[PET-OMAD-S (machine-learned potential)] Ga4AsPSb2 (No. 82), uniaxial [100] strain of +1.5%: energy relative to the unstrained cell = 1.112 meV/atom, uniaxial stress, positive in tension = 0.985 GPa
[rMS-RPBEl] PtPd2Au (No. 123), (001) in-plane biaxial strain of +1% (remark: doubtful): energy relative to the unstrained cell = 1.262 meV/atom
[SevenNet-l3i5 (machine-learned potential)] MgCuAgZn6 (No. 8), (010) in-plane biaxial strain of +0.75%: energy relative to the unstrained cell = 0.303 meV/atom, mean in-plane stress, positive in tension = 0.415 GPa
[DFT-r2SCAN] Cs2CaI4 (No. 139), (001) in-plane biaxial strain of +1.6%: energy relative to the unstrained cell = 2.194 meV/atom, mean in-plane stress, positive in tension = 0.407 GPa